Computed values

| Compound | Space group | Case | Functional | Result |
|---|---|---|---|---|
| ThIn3 | Pm-3m | (110) surface, ending in ThIn over 2 In and, on the other side, ending in 2 In over ThIn | r²SCAN | average surface energy 1.04 J m-2; mean direction-averaged surface stress (tensile positive) 0.8 N/m |
| Y4PdPt3 | Pm | (100) surface, ending in YPt over YPt, Y and Pt and, on the other side, ending in Y over Pd | r²SCAN | average surface energy 1.29 J m-2; mean direction-averaged surface stress (tensile positive) 1.6 N/m |
| PdSe (001) surface | P4_2/m, no. 84 | terminated by 2 Se, with 3 Pd beneath and, on the other side, Pd-terminated, with 2 Se beneath | r²SCAN | average surface energy 0.94 J m-2; mean direction-averaged surface stress (tensile positive) 0.4 N/m |
| CaCoTe2O8 (111) surface | Cmmm, no. 65 | terminated by a half-occupied layer of CoO2, with O beneath | r2SCAN+U | average surface energy 0.96 J m-2; filled surface-state position with respect to the VB maximum 0.61 eV; mean direction-averaged surface stress (tensile positive) 0.1 N/m |
| ScHf2Fe3 (001) surface | P4/mmm, no. 123 | Sc-terminated, with Fe beneath and, on the other side, Fe-terminated, with Hf beneath | r²SCAN | average surface energy 2.37 J m-2; mean direction-averaged surface stress (tensile positive) 0.7 N/m |
| cubic Laves phase ScFe2 (100) surface | - | terminated by 2 Fe, with Sc beneath and, on the other side, Sc-terminated, with 2 Fe beneath | r²SCAN | average surface energy 2.10 J m-2; mean direction-averaged surface stress (tensile positive) 1.0 N/m |
| Zr2VFe3 (10-11) surface | R-3m, no. 166 | Zr-terminated, with Fe beneath and, on the other side, VFe2-terminated, with Zr beneath | r²SCAN | average surface energy 2.37 J m-2; mean direction-averaged surface stress (tensile positive) 1.3 N/m |
| Heusler Ru2TiSn | Fm-3m | (111) surface, ending in Sn over Ru and, on the other side, ending in Ru over Ti | r²SCAN | average surface energy 2.83 J m-2; mean direction-averaged surface stress (tensile positive) 3.3 N/m |